Computed values

Compound & Symmetry & Method & Heat of formation [eV/atom] \\
\hline
orthorhombic SnCrAgSe$_{2}$S$_{2}$ & Imm2, no. 44 & DFT-r2SCAN & -0.6 \\